MS-B86bl gives CoPt (space group Pnma) a net magnetic moment of 2.34 μB/formula unit. PBEsol predicts that MnRh2Al3 (space group P4/mmm) has a net magnetic moment of 1.63 μB/formula unit. optB86b-vdW+SOC gives CeCoSb2 (space group P4/nmm) a net magnetic moment of 0.83 μB/formula unit. r2SCAN predicts that MnCoRuP (space group P4/nmm) has a net magnetic moment of 5.0 μB/formula unit. PBE gives Ni3TiS5 (space group P-3m1) a net magnetic moment of 0.00 μB/formula unit. PBEsol gives Y3SnB (space group Pm-3m) a net magnetic moment of 0.00 μB/formula unit. HSE06 predicts that CsKSe (space group P4/nmm) has a net magnetic moment of 0.00 μB/formula unit. r2SCAN predicts that BiMgSbO6 (space group P4_2nm) has a net magnetic moment of 0.00 μB/formula unit. r2SCAN gives orthorhombic yttrium trifluoride a net magnetic moment of 0.00 μB/formula unit. r2SCAN predicts that LaNi2Al2 (space group P-3m1) has a net magnetic moment of 0.00 μB/formula unit. r2SCAN+rVV10 gives C6H14O4N4S (space group C2/c) a net magnetic moment of 0.00 μB/formula unit. PBE0 gives GdAl23Si6O48 (space group Pm) (remark: the magnetic order is undecided) a net magnetic moment of 7.00 μB/formula unit.